r2SCAN meta-GGA run on BaNi2Sn2 [No. 12] finished: mean Bader charge (Ba) = 1.27 e, mean Bader charge (Ni) = -0.48 e, mean Bader charge (Sn) = -0.15 e
r2SCAN + spin-orbit coupling run on ordered AgTe0.5S1.5 [No. 9], electron transport finished: highest power factor over relaxation time (300 K) = 11 ×10¹⁰ W/(m K² s), highest power factor over relaxation time (600 K) = 23 ×10¹⁰ W/(m K² s), highest power factor over relaxation time (900 K) = 28 ×10¹⁰ W/(m K² s)
HSE06 hybrid DFT run on Rb2Cu3NpF12 [No. 5] finished: calculated band gap = 3.94 eV
r2SCAN meta-GGA run on MgHf2C [No. 194] finished: net magnetic moment = 0.00 μB per atom